Computed values

CuScAs2O7 (C2)
functional: DFT (r2SCAN)
As 4p electron count per atom (filled states): 1.1
VBM-referenced center of mass of the occupied As 4p partial DOS: -7.97 eV
O 2p electron count per atom (filled states): 4.8
VBM-referenced center of mass of the occupied O 2p partial DOS: -5.63 eV

LaAgAl3 (I4mm)
functional: DFT (r2SCAN)
La 5d electron count per atom (filled states): 2.3
occupied La 5d band centre relative to EF: -2.04 eV
La 4f electron count per atom (filled states): 0.1
occupied La 4f band centre relative to EF: -1.57 eV
Ag 4d electron count per atom (filled states): 9.7
occupied Ag 4d band centre relative to EF: -5.83 eV

MgZrRuRh (P4mm)
functional: DFT (r2SCAN)
Zr 4d electron count per atom (filled states): 2.9
occupied Zr 4d band centre relative to EF: -2.56 eV
Ru 4d electron count per atom (filled states): 7.6
occupied Ru 4d band centre relative to EF: -1.80 eV
Rh 4d electron count per atom (filled states): 8.6
occupied Rh 4d band centre relative to EF: -2.39 eV

C10H21Cl2N3OPt (P-1)
functional: r²SCAN+rVV10
N 2p electron count per atom (filled states): 3.4
VBM-referenced center of mass of the occupied N 2p partial DOS: -5.76 eV
H 1s electron count per atom (filled states): 0.7
VBM-referenced center of mass of the occupied H 1s partial DOS: -5.52 eV
Pt 5d electron count per atom (filled states): 8.6
VBM-referenced center of mass of the occupied Pt 5d partial DOS: -1.21 eV

LiCe2In3 (P63/mmc)
functional: DFT (r2SCAN)
Ce 5d electron count per atom (filled states): 2.2
occupied Ce 5d band centre relative to EF: -1.52 eV
Ce 4f electron count per atom (filled states): 1.1
occupied Ce 4f band centre relative to EF: -0.41 eV
In 5s electron count per atom (filled states): 1.1
occupied In 5s band centre relative to EF: -5.43 eV

CaLa2NiPt8 (R-3m)
functional: DFT (r2SCAN)
La 5d electron count per atom (filled states): 2.2
occupied La 5d band centre relative to EF: -3.37 eV
La 4f electron count per atom (filled states): 0.2
occupied La 4f band centre relative to EF: -2.47 eV
Ni 3d electron count per atom (filled states): 8.8
occupied Ni 3d band centre relative to EF: -1.76 eV

ordered W0.4Mo0.6 (I4/mmm)
functional: DFT (r2SCAN)
W 5d electron count per atom (filled states): 4.8
occupied W 5d band centre relative to EF: -3.13 eV
Mo 4d electron count per atom (filled states): 5.2
occupied Mo 4d band centre relative to EF: -3.08 eV

AgIn3Ga (Cmce)
functional: DFT (r2SCAN)
Ga 4s electron count per atom (filled states): 1.2
occupied Ga 4s band centre relative to EF: -5.77 eV
Ga 4p electron count per atom (filled states): 1.9
occupied Ga 4p band centre relative to EF: -3.46 eV

RbH3Cl4 (R-3c)
functional: DFT (r2SCAN)
Rb 4p electron count per atom (filled states): 6.0
VBM-referenced center of mass of the occupied Rb 4p partial DOS: -8.18 eV
H 1s electron count per atom (filled states): 0.4
VBM-referenced center of mass of the occupied H 1s partial DOS: -4.47 eV
Cl 3p electron count per atom (filled states): 5.5
VBM-referenced center of mass of the occupied Cl 3p partial DOS: -1.05 eV

Hf6NbSn2 (P-62m)
functional: DFT (r2SCAN)
Hf 5d electron count per atom (filled states): 3.0
occupied Hf 5d band centre relative to EF: -1.90 eV
Nb 4d electron count per atom (filled states): 4.5
occupied Nb 4d band centre relative to EF: -2.10 eV
Sn 5s electron count per atom (filled states): 1.3
occupied Sn 5s band centre relative to EF: -8.22 eV

Rb2MnSnSe4 (Fddd)
functional: r²SCAN+rVV10
Rb 4p electron count per atom (filled states): 6.0
VBM-referenced center of mass of the occupied Rb 4p partial DOS: -10.79 eV
Mn 3d electron count per atom (filled states): 5.3
VBM-referenced center of mass of the occupied Mn 3d partial DOS: -2.43 eV
Sn 5s electron count per atom (filled states): 1.2
VBM-referenced center of mass of the occupied Sn 5s partial DOS: -8.03 eV

KLaTe4 (P4/nbm)
functional: r²SCAN+rVV10
K 3p electron count per atom (filled states): 6.0
VBM-referenced center of mass of the occupied K 3p partial DOS: -14.33 eV
La 5d electron count per atom (filled states): 1.9
La 4f electron count per atom (filled states): 0.2
VBM-referenced center of mass of the occupied La 4f partial DOS: -1.63 eV
Te 5s electron count per atom (filled states): 1.8

BeInVF6 (P1)
functional: r²SCAN+U+rVV10
F 2p electron count per atom (filled states): 5.6
VBM-referenced center of mass of the occupied F 2p partial DOS: -5.09 eV

Sr2PdTiO6 (I4/m)
functional: DFT (r2SCAN)
Pd 4d electron count per atom (filled states): 7.8
VBM-referenced center of mass of the occupied Pd 4d partial DOS: -4.09 eV
Ti 3d electron count per atom (filled states): 2.0
VBM-referenced center of mass of the occupied Ti 3d partial DOS: -3.50 eV
O 2p electron count per atom (filled states): 5.0
VBM-referenced center of mass of the occupied O 2p partial DOS: -2.48 eV

KUO3Br (Cmcm)
functional: DFT (r2SCAN)
K 3p electron count per atom (filled states): 6.0
VBM-referenced center of mass of the occupied K 3p partial DOS: -11.82 eV
U 6d electron count per atom (filled states): 1.7
VBM-referenced center of mass of the occupied U 6d partial DOS: -3.47 eV
U 5f electron count per atom (filled states): 2.6
VBM-referenced center of mass of the occupied U 5f partial DOS: -2.08 eV

NiP2O6 (C2/c)
functional: r²SCAN+U
Ni 3d electron count per atom (filled states): 8.2
VBM-referenced center of mass of the occupied Ni 3d partial DOS: -1.92 eV
P 3p electron count per atom (filled states): 1.1
VBM-referenced center of mass of the occupied P 3p partial DOS: -6.12 eV
O 2p electron count per atom (filled states): 5.1
VBM-referenced center of mass of the occupied O 2p partial DOS: -3.33 eV

Cu2ZnSnS4 (P-42m)
functional: DFT (r2SCAN)
Cu 3d electron count per atom (filled states): 9.7
VBM-referenced center of mass of the occupied Cu 3d partial DOS: -1.90 eV
Zn 3d electron count per atom (filled states): 10
VBM-referenced center of mass of the occupied Zn 3d partial DOS: -7.42 eV
Sn 5s electron count per atom (filled states): 1.2
VBM-referenced center of mass of the occupied Sn 5s partial DOS: -9.24 eV

La2YZnTe5 (Cmc21)
functional: r²SCAN+rVV10
Te 5s electron count per atom (filled states): 1.7
occupied Te 5s band centre relative to EF: -12.35 eV
Te 5p electron count per atom (filled states): 4.6
occupied Te 5p band centre relative to EF: -3.88 eV

Ba5Re3O15Cl (P63cm)
functional: DFT (r2SCAN)
Cl 3p electron count per atom (filled states): 5.8
VBM-referenced center of mass of the occupied Cl 3p partial DOS: -1.35 eV

RhGeO4 (Cmmm)
functional: DFT (r2SCAN)
Rh 4d electron count per atom (filled states): 7.0
occupied Rh 4d band centre relative to EF: -3.30 eV
Ge 4s electron count per atom (filled states): 0.6
occupied Ge 4s band centre relative to EF: -9.00 eV
Ge 4p electron count per atom (filled states): 0.9
occupied Ge 4p band centre relative to EF: -5.99 eV

Mg3RuPd2In3 (P-62m)
functional: DFT (r2SCAN)
Ru 4d electron count per atom (filled states): 7.7
occupied Ru 4d band centre relative to EF: -1.71 eV
Pd 4d electron count per atom (filled states): 9.5
occupied Pd 4d band centre relative to EF: -2.99 eV
In 5s electron count per atom (filled states): 1.3
occupied In 5s band centre relative to EF: -5.87 eV

CuCr2PuO8 (Cmmm)
functional: r²SCAN+U
Pu 5f electron count per atom (filled states): 4.7
occupied Pu 5f band centre relative to EF: -2.38 eV
O 2p electron count per atom (filled states): 4.7
occupied O 2p band centre relative to EF: -3.71 eV

Sr2CdZnO2Se2 (P3m1)
functional: DFT (r2SCAN)
Se 4p electron count per atom (filled states): 5.3
VBM-referenced center of mass of the occupied Se 4p partial DOS: -2.00 eV

Pt2HfIn (P63/mmc)
functional: DFT (r2SCAN)
In 5p electron count per atom (filled states): 2.4
occupied In 5p band centre relative to EF: -3.62 eV